DFT results

crystal	symmetry	observed	method	result
Zn2AlAsSe2	Cmc21	-	r2SCAN+rVV10	elastic shear modulus 33 GPa; modulus of elasticity 85 GPa
Sr4Rh2CuZn	P-6m2	-	r2SCAN+rVV10	elastic shear modulus 10.3 GPa; modulus of elasticity 27.7 GPa; lateral contraction ratio ν 0.34; calculated density 4.54 g/cc; hydrostatic bulk modulus 25.9 GPa; A^U 4.5
Mn2CoPo3	P63/mcm	-	r2SCAN	elastic shear modulus 19 GPa; modulus of elasticity 52 GPa
tetratin triphosphide	R-3m	-	r2SCAN+rVV10	elastic shear modulus 43 GPa; modulus of elasticity 105 GPa
FeSi-type rhenium monosilicide	-	density = 13.077 g/cm³ (X-ray)	r2SCAN	elastic shear modulus 99.3 GPa; modulus of elasticity 265 GPa; lateral contraction ratio ν 0.33; calculated density 13.1 g/cc; hydrostatic bulk modulus 266 GPa; A^U 2.0
La2CBr	R-3m	-	r2SCAN+rVV10	elastic shear modulus 34 GPa; modulus of elasticity 88 GPa
CaVF7	P21/m	-	r2SCAN	elastic shear modulus 17.2 GPa; modulus of elasticity 46.1 GPa; lateral contraction ratio ν 0.34; calculated density 3.44 g/cc; hydrostatic bulk modulus 38.9 GPa; A^U 8.0
Sb8Te9	R-3m	-	r2SCAN+D4	elastic shear modulus 19 GPa; modulus of elasticity 48 GPa
Hg2Cd2ZnTe5	I-4m2	-	r2SCAN+rVV10	elastic shear modulus 15 GPa; modulus of elasticity 40 GPa
Sr4S3	R-3m	-	r2SCAN+rVV10	elastic shear modulus 21.1 GPa; modulus of elasticity 53.7 GPa; lateral contraction ratio ν 0.27; calculated density 3.39 g/cc; hydrostatic bulk modulus 39.6 GPa; A^U 0.26
Cs3KHf2O6	P63/mcm	-	r2SCAN	elastic shear modulus 30 GPa; modulus of elasticity 81 GPa
ordered AlTe0.5Se0.5	R3m	-	r2SCAN+rVV10	elastic shear modulus 17 GPa; modulus of elasticity 42 GPa
Tc2Al	I4/mmm	density = 8.895 g/cm³ (X-ray)	r2SCAN	elastic shear modulus 133 GPa; modulus of elasticity 338 GPa; lateral contraction ratio ν 0.27; calculated density 8.87 g/cc; hydrostatic bulk modulus 244 GPa; A^U 0.88
NaEuMo2O8	I-4	-	r2SCAN	elastic shear modulus 37.1 GPa; modulus of elasticity 96.1 GPa; lateral contraction ratio ν 0.29; calculated density 5.29 g/cc; hydrostatic bulk modulus 77.2 GPa; A^U 0.41
Ba5Sb3F	I4/mcm	-	r2SCAN+rVV10	elastic shear modulus 19.2 GPa; modulus of elasticity 47.4 GPa; lateral contraction ratio ν 0.23; calculated density 5.23 g/cc; hydrostatic bulk modulus 29.7 GPa; A^U 0.23
Y5Ge3N	P63/mcm	-	r2SCAN+rVV10	elastic shear modulus 64 GPa; modulus of elasticity 156 GPa
tetragonal PbVO3	-	-	r2SCAN+U	elastic shear modulus 45 GPa; modulus of elasticity 109 GPa
KNdGeS4	P21	-	r2SCAN+rVV10	elastic shear modulus 16.0 GPa; modulus of elasticity 40.1 GPa; lateral contraction ratio ν 0.25; calculated density 3.54 g/cc; hydrostatic bulk modulus 26.0 GPa; A^U 0.82
Sc4MgAgZn2	R-3m	-	r2SCAN	elastic shear modulus 39.1 GPa; modulus of elasticity 99.6 GPa; lateral contraction ratio ν 0.28; calculated density 4.63 g/cc; hydrostatic bulk modulus 73.9 GPa; A^U 1.2
Y3Au3Zn8	C2/m	-	r2SCAN	elastic shear modulus 33.8 GPa; modulus of elasticity 91.0 GPa; lateral contraction ratio ν 0.35; calculated density 9.05 g/cc; hydrostatic bulk modulus 98.8 GPa; A^U 1.2
Y3PdCu2	P4/mmm	-	r2SCAN	elastic shear modulus 35.7 GPa; modulus of elasticity 93.5 GPa; lateral contraction ratio ν 0.31; calculated density 6.60 g/cc; hydrostatic bulk modulus 81.4 GPa; A^U 0.02
TaMoO4	Cmmm	-	r2SCAN+U	elastic shear modulus 86.8 GPa; modulus of elasticity 231 GPa; lateral contraction ratio ν 0.33; calculated density 7.87 g/cc; hydrostatic bulk modulus 223 GPa; A^U 3.9
Nb3S4	P63/m	-	r2SCAN	elastic shear modulus 52 GPa; modulus of elasticity 133 GPa
NiPdGa2	P21	-	r2SCAN	elastic shear modulus 60.1 GPa; modulus of elasticity 160 GPa; lateral contraction ratio ν 0.33; calculated density 9.32 g/cc; hydrostatic bulk modulus 155 GPa; A^U 0.06